DFT results

Q: What does r2SCAN give for AlPdY in Pbcm?
A: The real dielectric function ε1(633 nm) is -6.8 and the imaginary part of the relative permittivity at 633 nm is 14.

Q: What does r2SCAN give for Ga2InPt in Cmcm?
A: The abs(CQ) for Ga is 6.27 MHz and the position of the highest-frequency peak in the gallium NQR spectrum is 3.15 MHz.

Q: What does r2SCAN+rVV10 and r2SCAN give for Cd8Te7Se in F-43m?
A: The ν of the strongest IR band is 141 cm-1, the intensity of the strongest infrared line is 1447 km/mol, the infrared intensity sum is 2035 km/mol and the highest infrared-active longitudinal optical mode frequency is 174 cm-1.

Q: What does HSE06+D3(BJ) give for a 2D sheet of PdPtTe3S in P3m1 (2 ML) (remark: doubtful: the average over energy may be far from the value at the Fermi level itself, and can even change the other way)?
A: The mean density of states in a window of roughly ±0.2 eV centred on EF is 0.351 states/eV per atom.

Q: What does r2SCAN give for Li substituting for Ga (site 2 of 3) in SnGa4In3Ba2 in C222 (on 1 of 12 sublattice sites)?
A: The lattice parameter a is 6.881 Å, the cell length b is 6.901 Å, the unit cell dimension c is 11.19 Å, the ⟨d⟩ from the doped site to its 4 NNs is 2.835 Å and the ΔV/V (per-atom volumes) is 0.049 %.

Task: estimate the r2SCAN result for Sn3RhY in I4mm.
Answer: electric field gradient Vzz at Y -0.07 ×10²¹ V/m², electric field gradient asymmetry η at the yttrium nucleus 0.00, electric field gradient Vzz at Rh -2.92 ×10²¹ V/m² and electric field gradient asymmetry η at the rhodium nucleus 0.00

Q: What does r2SCAN with HSE06 band edges give for F on S's site in CuAlTeS in Cc?
A: The zero-phonon line for electron capture in charge state 0 is 1.31 eV and the reorganisation energy λ for electron capture by a centre of charge 0 is 1.24 eV.

Q: What does r2SCAN+rVV10 give for NaCs2GeSb2 in Ibam?
A: The absorptive part of the interband relative permittivity at 3 eV is 9.7 and the absorptive part of the interband relative permittivity at 5 eV is 7.6.